Simulation summary

## orthorhombic KErZnO3 (Cmcm, orthorhombic)
r²SCAN results
volume of the conventional unit cell (Z = 4): 381.1 Å³

## cubic Rb2PbZnF6 (Fm-3m, cubic)
PBEsol+D3 results
volume of the conventional unit cell (40 atoms): 683.3 Å³

## reidite (ZrSiO4) (I41/a)
LAK results
volume of the unit cell: 241.5 Å³
number of formula units Z: 4

## hexagonal Ag3Zr2O6 (P6_3/mcm, hexagonal)
r²SCAN results
conventional cell volume: 377.7 Å³
number of formula units Z: 2

## tetragonal ordered In0.5Al0.5P (P-4m2, tetragonal)
PET-MAD-S 1.6 (machine-learned potential) results
volume of the conventional unit cell: 184.0 Å³
number of atoms in the cell: 8

## tetragonal W7ReSi4 (P4mm, tetragonal)
r²SCAN results
unit cell volume: 174.5 Å³
number of atoms in the cell: 12

## HgZn16Be15Te32 (I-4m2)
HSEsol results
unit-cell volume: 3220 Å³
number of formula units Z: 2

## monoclinic Na(NH3)H (Cc, monoclinic)
r²SCAN results
cell volume (24 atoms): 241.2 Å³
volume per atom: 10.05 Å³